First-principles data

Formula	Symmetry	Theory	Result
SrZnOSe	Cmc2₁	r2SCAN	single-crystal elastic constant C44 24.4 GPa; single-crystal elastic constant C55 20.4 GPa; single-crystal elastic constant C66 38.8 GPa
LiZrRuBi	F4̄3m	PBEsol	harmonic mean of the directional hole effective masses 0.634 m_0; shear modulus (VRH average) 58.48 GPa; Hill-averaged Young's modulus 152.9 GPa; C11 189.4 GPa; C12 103.8 GPa
Ba₂Pd₄In₅	Fmmm	r2SCAN	volume-specific absorption cross-section σ_abs/V of a small sphere in H₂O (400–700 nm) 28 μm²/μm³; volume-specific absorption cross-section σ_abs/V of a small sphere in H₂O (700–1350 nm) 5.5 μm²/μm³
Ca₈Ga₂Si	C2/m	r2SCAN	electronic DOS at the Fermi energy 0.38 per eV per atom